First-principles data

| Crystal | Space group | Theory | Remark | Magnetic moment [μB per formula unit] |
|---|---|---|---|---|
| intermetallic Fe3Pt2Ni | P4/mmm, #123 | hybrid DFT (HSE06) | another spin order may be lower | 11.34 |
| InMnVCl6 (indium manganese vanadium chloride) | P312, #149 | DFT (PBEsol) | another spin order may be lower | 7.00 |
| intermetallic Sc2Tc3Ga | P6_3/mmc, #194 | DFT (PBEsol) | - | 0.00 |
| CsAgCrO3 (cesium silver chromium oxide) | C2/c, #15 | DFT (r2SCAN) | - | 0.00 |
| Ba4MnFeWSbO12 | P4_2mc, #105 | DFT (r2SCAN) | - | 0.00 |
| CdGaPS | R3m, #160 | HSE06+D3 | - | 0.00 |
| intermetallic Y3Ni | Pnma, #62 | DFT (r2SCAN) | - | 0.7 |
| BaLaFeO4 (barium lanthanum iron oxide) | I4mm, #107 | MS-PBEl | other calculations of this phase find no net moment | 4.58 |
| BiNiFeSbS2 | P2_1, #4 | r2SCAN+rVV10 | - | 0.00 |
| Fe2PtNi | Pmm2 | DFT (r2SCAN) | another spin order may be lower | 6.91 |
| AgO (silver oxide) | P2/m, #10 | DFT (r2SCAN) | - | 0.09 |
| FeF2 (iron fluoride) | C2/m, #12 | r2SCAN+U | - | 0.80 |
| Hg3VTe2F6 | C2/m | r2SCAN+U | - | 1.00 |
| KTlO | Cm | DFT (r2SCAN) | - | 0.00 |
| Cs2LiFe3F12 (cesium lithium iron fluoride) | R-3m, #166 | r2SCAN+U | - | 5.00 |
| MnCr2Te4 (manganese chromium telluride) | C2/m, #12 | r2SCAN+rVV10 | - | 11.00 |
| KLaTc2O6 (potassium lanthanum technetium oxide) | P4/mmm, #123 | r2SCAN+rVV10 | - | 0.00 |
| Fe2Be3Zn | R-3m | DFT (PBE) | - | 4.06 |
| NiCr2O4 | Fd-3m | rev-vdW-DF2 | - | 1.00 |
| GaNbO4 | P2/c | hybrid DFT (HSE06) | - | 0.00 |
| MnGaGe (manganese gallium germanide) | P4/nmm, #129 | r2SCAN+rVV10 | other calculations of this phase find no net moment | 2.92 |
| Ba3MnNb2O9 (barium manganese niobium oxide) | P-3m1, #164 | PBE+U | other calculations of this phase find no net moment | 5.00 |
| ReOCl3 | P2_1/c, #14 | r2SCAN+rVV10 | - | 0.00 |
| NpIrAl4Si2 (neptunium iridium aluminum silicide) | P4/mmm, #123 | DFT (r2SCAN) | - | 0.00 |